Formula & Symmetry & System & Functional & Result \\
\hline
melilite-type ZnCa2Ge2O7 & - & - & r²SCAN & percent change in lattice parameter a per 1% change in volume 0.33; percent change in lattice parameter c per 1% change in volume 0.34 \\
Cu2SrSiS4 & I-42m, No. 121 & - & r²SCAN & maximum thickness-shear electromechanical coupling coefficient k² 2.8 %; thin-film piezo coefficient e31f (max.) 0.36 C/m2; largest energy harvesting figure of merit e31,f²/ε 1.4 GPa \\
Cr2NiGeO6 & R3, No. 146 & - & r²SCAN+U & calculated E_gap 3.0 eV \\
CaYCrTcO6 & P21 & - & r²SCAN+U & calculated Kane energy EP of the lowest direct interband transition 0.03 eV; calculated blueshift of the optical absorption onset from the electronic band gap 0.89 eV; refractive-index anisotropy at 589 nm 0.074; refractive index n (λ = 589 nm) 2.62 \\
Ba3SiS & Cmcm & - & r²SCAN+rVV10 & density 4.15 g/cm^3; cohesive energy 4.06 eV atom⁻¹; density of states at the Fermi level 0.07 per eV per atom \\
CaAuIn4 intermetallic & Cmcm, No. 63 & - & r²SCAN & volume 25 Å^3/atom \\
monolayer Mo0.25W0.75S2 stacked on monolayer PtTe2 & - & - & HSE06 with r²SCAN's spin-orbit shift & calculated band gap of PtTe2 0.646 eV; calculated band gap of Mo0.25W0.75S2 2.05 eV \\
GeSi7 & P-43m & Ga on Ge's site & HSE & acceptor ionization energy (-/0) 0.05 eV; (-/0) level's depth below the conduction band minimum 0.92 eV \\
strontium cerium hafnium arsenide Sr2CeHfAs4 & P2/m, No. 10 & - & r²SCAN+rVV10 & NN Hf–As separation 2.76 Å; NN Ce–As separation 2.89 Å; NN Sr–As separation 3.07 Å \\
CaGeP2O8 (11-2) surface & C2/m, No. 12 & outermost layer O, subsurface O, from the bulk band edges & HSE & E_vac − E_VBM 9.0 eV \\
Sr2In6Sn intermetallic & P-3m1, No. 164 & - & MS-PBEl & heat of formation -0.4 eV atom⁻¹ \\
MgCd4Te5 & I-4m2 & - & r²SCAN+rVV10 with HSE06 band edges & p-type pinning level above the valence band edge -0.05 eV; n-type Fermi-level limit below the conduction band edge -0.14 eV \\